Calculated properties

Q: What does r2SCAN+rVV10 give for MoS2 [P-3m1]?
A: The layer height h from lowest to highest nucleus is 3.13 Å, the layer strain upon isolation from the bulk is -0.7 %, the interlayer spacing in the crystal is 5.97 Å and the shortest interlayer contact is 3.43 Å.

Task: estimate the r2SCAN+rVV10 result for Sr2Au [C2/m].
Answer: layer height h from lowest to highest nucleus 3.67 Å, interlayer spacing in the crystal 7.05 Å and shortest interlayer contact 4.28 Å

Q: What does r2SCAN+rVV10 give for P [P2/m]?
A: The layer height h from lowest to highest nucleus is 2.09 Å, the interlayer spacing in the crystal is 5.44 Å and the shortest interlayer contact is 3.38 Å.

Task: estimate the r2SCAN+rVV10 result for PuTe3 [Cmcm].
Answer: layer height h from lowest to highest nucleus 9.13 Å, interlayer spacing in the crystal 12.82 Å and shortest interlayer contact 4.30 Å

Q: What does r2SCAN+rVV10 give for CuTaPS5 [P-1]?
A: The layer height h from lowest to highest nucleus is 5.39 Å, the interlayer spacing in the crystal is 6.60 Å and the shortest interlayer contact is 3.43 Å.

Task: estimate the r2SCAN+rVV10 result for Ta2PtSe2S4 [C2/m].
Answer: layer height h from lowest to highest nucleus 3.98 Å, interlayer spacing in the crystal 6.12 Å and shortest interlayer contact 3.50 Å

Task: estimate the r2SCAN+rVV10 result for Ni2CrTe3 [P21/m].
Answer: layer height h from lowest to highest nucleus 3.66 Å, interlayer spacing in the crystal 6.64 Å and shortest interlayer contact 3.83 Å

Q: What does r2SCAN+rVV10 give for ThI2Cl2 [C2/m]?
A: The layer height h from lowest to highest nucleus is 5.85 Å, the interlayer spacing in the crystal is 7.77 Å and the shortest interlayer contact is 3.94 Å.

Task: estimate the r2SCAN+rVV10 result for Pt2IrTe6 [C2/m].
Answer: layer height h from lowest to highest nucleus 2.91 Å, interlayer spacing in the crystal 5.91 Å and shortest interlayer contact 3.81 Å

Task: estimate the r2SCAN+rVV10 result for C14H16CoO9 [P-1].
Answer: layer height h from lowest to highest nucleus 9.43 Å, interlayer spacing in the crystal 5.14 Å and shortest interlayer contact 1.79 Å

Q: What does r2SCAN+rVV10 give for BaNi [P63/mmc]?
A: The layer height h from lowest to highest nucleus is 4.10 Å, the layer strain upon isolation from the bulk is 0.0 %, the interlayer spacing in the crystal is 8.43 Å and the shortest interlayer contact is 4.93 Å.

Q: What does r2SCAN+U+rVV10 give for FeBrCl [Cmc21]?
A: The layer height h from lowest to highest nucleus is 2.88 Å, the layer strain upon isolation from the bulk is 0.0 %, the interlayer spacing in the crystal is 6.02 Å and the shortest interlayer contact is 3.80 Å.

Task: estimate the r2SCAN+rVV10 result for In2SnBr6 [R3].
Answer: layer height h from lowest to highest nucleus 4.77 Å, layer strain upon isolation from the bulk 1.1 %, interlayer spacing in the crystal 6.09 Å and shortest interlayer contact 3.27 Å

Q: What does r2SCAN+rVV10 give for MgGe2Br6 [C2/m]?
A: The layer height h from lowest to highest nucleus is 3.29 Å, the layer strain upon isolation from the bulk is 0.0 %, the interlayer spacing in the crystal is 6.31 Å and the shortest interlayer contact is 3.84 Å.